Calculated properties

When Mg2Cu6B (Fm-3m) is calculated with HSE06 hybrid DFT, the cell volume V is 464.1 Å³, the number of formula units Z is 4 and the volume per atom is 12.89 Å³.
When monoclinic ordered Ga0.25Al0.75N (C2/m) is calculated with HSE06 hybrid DFT, the cell volume (16 atoms) is 135.7 Å³.
We ran PET-OMat-S (machine-learned potential) on hexagonal Pd2Cd (P63/mmc) and found that its volume of the unit cell (6 atoms) is 102.2 Å³.
We ran r2SCAN-L on tetragonal La2Cu3ZnSn4 (P-4m2) and found that its unit-cell volume (Z = 1) is 219.7 Å³.
We ran r2SCAN meta-GGA on orthorhombic Li4IrN2 (Immm) and found that its cell volume V (14 atoms) is 178.5 Å³.
We ran r2SCAN meta-GGA on cubic Mn2RuSi (F-43m) and found that its volume of the conventional unit cell is 203.2 Å³ and its number of formula units Z is 4.
When cubic TiAgNiAl (F-43m) is calculated with BEEF-vdW, the unit cell volume (Z = 4) is 239.3 Å³.
When tetragonal Ti2W (I4/mmm) is calculated with r2SCAN meta-GGA, the volume of the unit cell is 99.84 Å³, the number of atoms in the cell is 6 and the volume per atom is 16.64 Å³.
We ran r2SCAN+rVV10 on monoclinic PdCrSe3 (Pm) and found that its unit cell volume is 395.4 Å³ and its number of formula units Z is 4.
When Hf5Si3 (P63/mcm) is calculated with r2SCAN meta-GGA, the volume of the conventional unit cell is 293.4 Å³ and the number of atoms in the cell is 16.
We ran r2SCAN+rVV10 on tetragonal Ba3Sc2O5Br2 (I4/mmm) and found that its unit cell volume (24 atoms) is 453.4 Å³.
When tetragonal BaNa4Y4 (I4/mmm) is calculated with HSE06 hybrid DFT, the unit cell volume (18 atoms) is 662.2 Å³.